DFT results

Q: What does DFT-LDA give for SrAuGe₃ [#107]?
A: The cell volume V is 206.0 Å³, the number of atoms in the cell is 10 and the volume per atom is 20.60 Å³.

Q: What does HISS+SOC give for Ti₂Ga [#63]?
A: The cell volume V (Z = 4) is 190.4 Å³.